Simulation summary

compound, symmetry, system, experiment, theory, remark, result
LaNiRuAs2, "P4/nmm, no. 129", -, -, r2SCAN, -, hull distance 0.0 meV atom⁻¹; cohesive energy 5.04 eV per atom; total density of states (TDOS) at EF 0.67 per eV per atom; bare linear specific-heat coefficient γb 7.85 mJ/(mol K²); D_calc 8.46 g/cc
CoPdPt2Se6, R-3, -, -, PBEsol+DMFT, -, γel 14.93 mJ/(mol K²)
Mn2VGa, "Fm-3m, no. 225", -, -, r2SCAN, -, hull distance 0.0 meV atom⁻¹; cohesive energy 3.80 eV per atom; total density of states (TDOS) at EF 0.49 per eV per atom; bare linear specific-heat coefficient γb 4.64 mJ/(mol K²); D_calc 6.91 g/cc
Rb2AgCuCl6, I4/mmm, -, -, r²SCAN+U+rVV10, -, hull distance 9 meV atom⁻¹; total density of states (TDOS) at EF 0.17 per eV per atom; bare linear specific-heat coefficient γb 3.9 mJ/(mol K²); D_calc 3.75 g/cc
TaW, P21/m, -, -, r2SCAN, -, hull distance 40 meV atom⁻¹; cohesive energy 8.03 eV per atom; total density of states (TDOS) at EF 0.77 per eV per atom; bare linear specific-heat coefficient γb 3.62 mJ/(mol K²); D_calc 18.03 g/cc; DFT+SOC formation energy -0.064 eV per atom
Pt3Co2, "Cmmm, no. 65", -, -, PBEsol+DMFT, -, γel 77.20 mJ/(mol K²)
gallium(III) telluride (Ga2Te3), "Cc, no. 9", -, Ga2Te3 (F-43m): standard entropy 53.2 cal/(mol K) (298 K), "r²SCAN, harmonic", -, "entropy of lattice vibrations at 298 K at the r2SCAN level 212.5 J/(mol K); maximum Γ-point phonon frequency ω_max (r²SCAN, no non-analytic term correction) 233 1/cm; r2SCAN imaginary soft-mode frequency (most negative value, 0 if none) 0 1/cm; lowest zone-center optical phonon frequency from r2SCAN (imaginary modes shown as negative) 41 1/cm; average phonon frequency (r2SCAN) 125 1/cm; zero-point energy (ZPE) calculated with r2SCAN 23.2 meV atom⁻¹"
LaPdCuSi2, "I-4m2, no. 119", -, -, r2SCAN, -, hull distance 0.0 meV atom⁻¹; cohesive energy 5.04 eV per atom; total density of states (TDOS) at EF 0.36 per eV per atom; bare linear specific-heat coefficient γb 4.20 mJ/(mol K²); D_calc 6.84 g/cc
TiIrZn2, "F-43m, no. 216", -, -, PBEsol+DMFT, -, γel 8.024 mJ/(mol K²)
K2MnCr2Te6, C2/m, -, -, r²SCAN+rVV10, -, hull distance 27 meV atom⁻¹; cohesive energy 3.21 eV per atom; total density of states (TDOS) at EF 0.21 per eV per atom; bare linear specific-heat coefficient γb 5.4 mJ/(mol K²); D_calc 4.90 g/cc; DFT+SOC formation energy -0.682 eV per atom
Ba2ZnSi2O7, "C2/c, no. 15", -, -, r2SCAN, -, vibrational contribution to the entropy at 50 K 23 J/(mol K); vibrational contribution to the entropy at 100 K 76 J/(mol K); vibrational contribution to the entropy at 200 K 173 J/(mol K); vibrational contribution to the entropy at 298 K 252 J/(mol K); vibrational contribution to the entropy at 600 K 422 J/(mol K); vibrational contribution to the entropy at 1000 K 565 J/(mol K)
BiRhSe, "P213, no. 198", -, -, r2SCAN, -, vibrational contribution to the entropy at 50 K 10.8 J/(mol K); vibrational contribution to the entropy at 100 K 36.6 J/(mol K); vibrational contribution to the entropy at 200 K 78.3 J/(mol K); vibrational contribution to the entropy at 298 K 106.2 J/(mol K); vibrational contribution to the entropy at 600 K 157.2 J/(mol K); vibrational contribution to the entropy at 1000 K 195.0 J/(mol K)
Ba2SrRhO6, "C2/m, no. 12", -, -, r2SCAN, -, vibrational contribution to the entropy at 50 K 34 J/(mol K); vibrational contribution to the entropy at 100 K 94 J/(mol K); vibrational contribution to the entropy at 200 K 196 J/(mol K); vibrational contribution to the entropy at 298 K 273 J/(mol K); vibrational contribution to the entropy at 600 K 431 J/(mol K); vibrational contribution to the entropy at 1000 K 554 J/(mol K)
Y2PdPt3Ga4, "P-4m2, no. 115", -, -, r2SCAN, -, hull distance 12 meV atom⁻¹; cohesive energy 5.09 eV per atom; total density of states (TDOS) at EF 0.51 per eV per atom; bare linear specific-heat coefficient γb 12.0 mJ/(mol K²); D_calc 10.42 g/cc; DFT+SOC formation energy -1.004 eV per atom
ZnHfO3, Pc, -, -, "PET-MAD, harmonic, at constant volume, on a structure that the potential relaxed and DFT didn't", -, harmonic heat capacity at 298 K by a learned potential 96.0 J/(mol K)
SrZnMnF6, "P312, no. 149", -, -, r²SCAN+U, -, heat capacity at 50 K and constant volume 46.8 J/(mol K); heat capacity at 100 K and constant volume 108.0 J/(mol K); heat capacity at 200 K and constant volume 174.6 J/(mol K); heat capacity at 298 K and constant volume 198.9 J/(mol K); heat capacity at 600 K and constant volume 217.8 J/(mol K); heat capacity at 1000 K and constant volume 222.3 J/(mol K)
YbMgTl2, Fm-3m, -, -, r2SCAN, -, hull distance 0.0 meV atom⁻¹; cohesive energy 2.33 eV per atom; total density of states (TDOS) at EF 0.29 per eV per atom; bare linear specific-heat coefficient γb 2.72 mJ/(mol K²); D_calc 10 g/cc; DFT+SOC formation energy -0.391 eV per atom
Se56Si44 glass, -, -, -, r²SCAN+rVV10, a learned potential made the glass, lattice vibrational entropy at 300 K 3.84 k_B per atom; zero-point vibrational energy (ZPVE) 42.8 meV atom⁻¹
Ta2MoGa2, P4/mbm, "(100) surface, 6.7 Å film", -, PBEsol+DMFT, -, γel 11.190 mJ/(mol K²)
ordered AlAs0.5Sb0.5, "P-4m2, no. 115", -, -, PBEsol, -, wavenumber of the lowest-lying optical phonon at the Brillouin zone centre (negative if imaginary) 73.58 1/cm; average linear CTE at 300 K 3.852 ppm/°C; mode-averaged Grüneisen parameter at T = 300 K 0.495; isobaric heat capacity Cp at T = 300 K 45.06 J/(mol K); entropy at 298.15 K 61.52 J/(mol K)
Cu6ZnO8, "Fm-3m, no. 225", -, -, PBEsol+DMFT, -, γel 49.44 mJ/(mol K²)
TiPtTe4, "P2/m, no. 10", -, -, PBEsol+DMFT, -, γel 10.704 mJ/(mol K²)
YCo5Si3, "P63/m, no. 176", -, -, r2SCAN, -, hull distance 40 meV atom⁻¹; cohesive energy 5.13 eV per atom; total density of states (TDOS) at EF 0.59 per eV per atom; bare linear specific-heat coefficient γb 12.42 mJ/(mol K²); D_calc 6.89 g/cc
ScTaRuIn, "P4mm, no. 99", -, -, PBEsol+DMFT, -, γel 9.212 mJ/(mol K²)